formula	space group	system	theory	remark	result	lab value
Ta2Ti	P6_3/mmc, No. 194	-	PBEsol+DMFT	-	electronic heat capacity coefficient γ 10.752 mJ/(mol K²)	-
HfAlC2	P4/mmm, No. 123	-	PET-OMAD-S (machine-learned potential)	-	entropy at 298.15 K 77.92 J/(mol K)	-
CoPd7	I4/mmm, No. 139	-	DFT-r2SCAN	-	cohesive energy 4.19 eV/atom; states at Fermi level 1.01 per eV per atom; unenhanced Sommerfeld coefficient 19.04 mJ/(mol K²); density 11.43 g/cm³	-
Sr2In7Si	P-4m2	-	DFT-r2SCAN	-	energy above hull 91 meV/atom; cohesive energy 2.81 eV/atom; states at Fermi level 0.22 per eV per atom; unenhanced Sommerfeld coefficient 5.1 mJ/(mol K²); density 5.90 g/cm³	-
Rh3ZnC	Pm-3m, No. 221	-	DFT-r2SCAN	-	energy above hull 79 meV/atom; cohesive energy 5.18 eV/atom; states at Fermi level 0.69 per eV per atom; unenhanced Sommerfeld coefficient 8.10 mJ/(mol K²); density 10.01 g/cm³	-
YCo2SiAs	I4mm, No. 107	-	PBEsol+DMFT	-	electronic heat capacity coefficient γ 18.175 mJ/(mol K²)	-
La2TeI2	R-3m, No. 166	-	r²SCAN+rVV10, harmonic, at constant volume	-	harmonic heat capacity at 298 K by r2SCAN 122.0 J/(mol K)	-
BaInP	Pnma	-	r²SCAN+rVV10	-	vibrational entropy (50 K) 18.3 J/(mol K); vibrational entropy (100 K) 48.6 J/(mol K); vibrational entropy (200 K) 91.8 J/(mol K); vibrational entropy (298 K) 119.7 J/(mol K); vibrational entropy (600 K) 171.0 J/(mol K); vibrational entropy (1000 K) 208.8 J/(mol K)	-
Sr2Sc2(B2O5)(BO3)2	P-1, No. 2	-	DFT-r2SCAN	-	vibrational entropy (50 K) 21 J/(mol K); vibrational entropy (100 K) 82 J/(mol K); vibrational entropy (200 K) 211 J/(mol K); vibrational entropy (298 K) 321 J/(mol K); vibrational entropy (600 K) 572 J/(mol K); vibrational entropy (1000 K) 788 J/(mol K)	-
AgIn2 alloyed with Al at 8 of 16 In positions	-	-	DFT-r2SCAN	it fails the test of stability	volume change on forming from the elements 0.391 %; heat of formation 0.0460 eV/atom; energy above competing phases 0.079 eV/atom	-
Nb6MnIn	Pm-3, No. 200	-	DFT-r2SCAN	-	energy above hull 9 meV/atom; cohesive energy 5.57 eV/atom; states at Fermi level 0.62 per eV per atom; unenhanced Sommerfeld coefficient 11.60 mJ/(mol K²); density 8.40 g/cm³	-
Sc2WB6	P6/mmm, No. 191	-	PET-OMAD-S (machine-learned potential)	-	lowest optical phonon at the zone centre (negative if imaginary) 210.5 cm⁻¹; mean linear thermal expansion coefficient at 300 K 7.677 10⁻⁶/K; mean Grüneisen parameter at 300 K 1.763; heat capacity at constant pressure at 300 K 143.73 J/(mol K); entropy at 298.15 K 107.64 J/(mol K)	-
MgInGaTe4	I-4, No. 82	-	r²SCAN, harmonic	-	ratio of the lowest phonon gap's upper edge to its lower (1 if there is no gap) by r2SCAN 1.12; zero-point energy by r2SCAN 23.6 meV per atom; vibrational entropy at 298 K by r2SCAN 296.8 J/(mol K)	-
V4Ni2P3 (010) surface	Amm2, No. 38	5.2 Å thin film	PBEsol+DMFT	-	electronic heat capacity coefficient γ 49.383 mJ/(mol K²)	-
V4Mo3Pd	P4/mmm, No. 123	-	DFT-r2SCAN	-	energy above hull 38 meV/atom; cohesive energy 5.09 eV/atom; states at Fermi level 0.70 per eV per atom; unenhanced Sommerfeld coefficient 13.20 mJ/(mol K²); density 8.72 g/cm³	-
BaAl2Si2O8	C2/c	-	DFT-r2SCAN	-	vibrational entropy (50 K) 20 J/(mol K); vibrational entropy (100 K) 62 J/(mol K); vibrational entropy (200 K) 148 J/(mol K); vibrational entropy (298 K) 222 J/(mol K); vibrational entropy (600 K) 396 J/(mol K); vibrational entropy (1000 K) 547 J/(mol K)	BaAl2Si2O8 (phase not stated): standard entropy = 236.8 J/(mol K) (298 K)
BaMoN2	P4/nmm, No. 129	-	PBEsol+DMFT	-	electronic heat capacity coefficient γ 14.056 mJ/(mol K²)	-
CaPdPtGe2	I-4m2, No. 119	-	PBEsol+DMFT	-	electronic heat capacity coefficient γ 5.940 mJ/(mol K²)	-
CuNb7S16	P2/c, No. 13	-	a learned potential, harmonic, on a structure that the potential relaxed and DFT didn't	-	ratio of the lowest phonon gap's upper edge to its lower (1 if there is no gap) by a learned potential 1.03; zero-point energy by a learned potential 46.1 meV per atom; vibrational entropy at 298 K by a learned potential 607 J/(mol K)	-
CoNiIr	P3m1, No. 156	-	PBEsol+DMFT	-	electronic heat capacity coefficient γ 25.173 mJ/(mol K²)	-
Au2AgIn	Pmmn, No. 59	-	DFT-r2SCAN	-	energy above hull 20 meV/atom; cohesive energy 3.19 eV/atom; states at Fermi level 0.28 per eV per atom; unenhanced Sommerfeld coefficient 2.64 mJ/(mol K²); density 13.92 g/cm³; formation energy with spin-orbit coupling -0.157 eV/atom	-
TiV2Ta3Ge3	Amm2, No. 38	shear strain of +2.25% between the [001] and [100] directions	PBEsol+DMFT	-	electronic heat capacity coefficient γ 42.795 mJ/(mol K²)	-
YNiSn2	Cmcm, No. 63	-	DFT-r2SCAN	-	energy above hull 60 meV/atom; cohesive energy 4.36 eV/atom; states at Fermi level 0.41 per eV per atom; unenhanced Sommerfeld coefficient 3.84 mJ/(mol K²); density 7.31 g/cm³; formation energy with spin-orbit coupling -0.540 eV/atom	-
PdPtSb	Pnma, No. 62	-	DFT-r2SCAN	-	energy above hull 82 meV/atom; cohesive energy 4.44 eV/atom; states at Fermi level 0.47 per eV per atom; unenhanced Sommerfeld coefficient 3.30 mJ/(mol K²); density 12.77 g/cm³; formation energy with spin-orbit coupling -0.297 eV/atom	-
Ag2CoF6	P4_2/mnm, No. 136	-	DFT-r2SCAN	-	energy above hull 21 meV/atom; cohesive energy 3.42 eV/atom; states at Fermi level 0.37 per eV per atom; unenhanced Sommerfeld coefficient 7.83 mJ/(mol K²); density 5.18 g/cm³	-
BaNi5Sb2	Immm, No. 71	-	DFT-r2SCAN	-	energy above hull 237 meV/atom; cohesive energy 3.94 eV/atom; states at Fermi level 0.88 per eV per atom; unenhanced Sommerfeld coefficient 16.56 mJ/(mol K²); density 8.05 g/cm³; formation energy with spin-orbit coupling -0.138 eV/atom	-
LaMgAg4Al2	R-3m, No. 166	-	DFT-r2SCAN	-	energy above hull 98 meV/atom; cohesive energy 3.26 eV/atom; states at Fermi level 0.49 per eV per atom; unenhanced Sommerfeld coefficient 9.20 mJ/(mol K²); density 6.72 g/cm³	-
TiVIr2	Cmcm, No. 63	-	DFT-r2SCAN	-	energy above hull 0.0 meV/atom; cohesive energy 6.70 eV/atom; states at Fermi level 0.55 per eV per atom; unenhanced Sommerfeld coefficient 5.16 mJ/(mol K²); density 14.01 g/cm³; formation energy with spin-orbit coupling -0.797 eV/atom	-
TaMoCo3Cu	R3m, No. 160	-	PBEsol+DMFT	-	electronic heat capacity coefficient γ 41.592 mJ/(mol K²)	-
Ti5GaGe3	P6_3/mcm, No. 193	-	DFT-r2SCAN	-	energy above hull 18 meV/atom; cohesive energy 4.89 eV/atom; states at Fermi level 0.60 per eV per atom; unenhanced Sommerfeld coefficient 12.78 mJ/(mol K²); density 6.23 g/cm³	-
Ti4GeC2Bi	P-6m2, No. 187	-	PBEsol+DMFT	-	electronic heat capacity coefficient γ 10.872 mJ/(mol K²)	-
a-As16Se78Te6	-	-	r²SCAN+rVV10	a learned potential made the glass	vibrational entropy at 300 K 5.34 k_B per atom; zero-point energy 24.2 meV/atom	-